DFT results

r2SCAN+U run on rhombohedral La2NiMnO6 [R-3] finished: lead of parallel spins with both orders on one structure = 35.1 meV per magnetic atom, change of the lead of parallel spins for each 1% more volume = -0.64 meV per magnetic atom, excess volume of parallel spins over the opposed order = -0.10 %, size of the moments with parallel spins over that in the opposed order = 1.02
r²SCAN run on K₂CoMnS₄ [No. 5] finished: lead of parallel spins with both orders on one structure = -347.8 meV per magnetic atom, change of the lead of parallel spins for each 1% more volume = 0.65 meV per magnetic atom, size of the moments with parallel spins over that in the opposed order = 0.92
r2SCAN+U run on NiMn₂SbO₆ [No. 1] finished: lead of parallel spins with both orders on one structure = -21.9 meV per magnetic atom, change of the lead of parallel spins for each 1% more volume = 1.08 meV per magnetic atom, excess volume of parallel spins over the opposed order = 0.28 %, size of the moments with parallel spins over that in the opposed order = 1.01
r2SCAN+U run on 2H-barium cobaltite [No. 194] finished: lead of parallel spins with both orders on one structure = -0.2 meV per magnetic atom, change of the lead of parallel spins for each 1% more volume = -0.01 meV per magnetic atom, size of the moments with parallel spins over that in the opposed order = 1.00, excess volume of parallel spins over the opposed order = 0.00 %, size of the change in the lead of parallel spins for 1% more volume = 0.01 meV per magnetic atom, size of the change of volume that would bring the two orders level = 16.2 %
r²SCAN run on Heusler Co₂NbGa finished: lead of parallel spins with both orders on one structure = 123.4 meV per magnetic atom, change of the lead of parallel spins for each 1% more volume = -3.19 meV per magnetic atom, excess volume of parallel spins over the opposed order = -0.96 %, size of the moments with parallel spins over that in the opposed order = 0.91
r2SCAN+U run on KNi₄F₁₂ [No. 148] finished: lead of parallel spins with both orders on one structure = 39.7 meV per magnetic atom, change of the lead of parallel spins for each 1% more volume = 0.63 meV per magnetic atom, excess volume of parallel spins over the opposed order = 0.41 %, size of the moments with parallel spins over that in the opposed order = 1.03
r2SCAN+U run on O3-sodium chromite [No. 166] finished: lead of parallel spins with both orders on one structure = -25.1 meV per magnetic atom, change of the lead of parallel spins for each 1% more volume = 2.45 meV per magnetic atom, excess volume of parallel spins over the opposed order = 0.70 %, size of the moments with parallel spins over that in the opposed order = 1.01, share of the antiparallel order's lead that 1% more volume takes away = 9.7 %, lead of the antiparallel order, with both orders on one structure = 25 meV per magnetic atom
r2SCAN+U run on NiReF6 [R-3] finished: lead of parallel spins with both orders on one structure = -40.6 meV per magnetic atom, change of the lead of parallel spins for each 1% more volume = 1.68 meV per magnetic atom, excess volume of parallel spins over the opposed order = 1.60 %, size of the moments with parallel spins over that in the opposed order = 1.02, size of the change in the lead of parallel spins for 1% more volume = 1.68 meV per magnetic atom, size of the change of volume that would bring the two orders level = 22.9 %